DFT results

## Zn2PtO4 in Imma, No. 74, Imma site ordering, fraction of unlike pairs = 62%
LDA results
mean atomic volume: 10.6 A^3/atom